{"compound": "V2Rh3Ir3", "space_group": "Pmmm", "method": "r2SCAN meta-GGA", "interband ε2 (3 eV)": 23, "interband ε2 (5 eV)": 7.6}